First-principles data

NaSrSb (space group #62) by DFT (PBE) → unit cell volume 390.1 Å³, number of atoms in the cell 12
Ba₅Sb₂OSe (space group #123) by HSE06 hybrid DFT → cell volume V 334.3 Å³, number of atoms in the cell 9